Simulation summary

DFT-PBEsol gives B2 TiRu (3 GPa) (remark: without LO-TO splitting) a top optical phonon of 238 cm-1. DFT-PBEsol predicts that Ti2BC (Cmcm, orthorhombic) has a rise of pressure for each kelvin at fixed volume and 300 K by PBEsol of 3.77 MPa/K.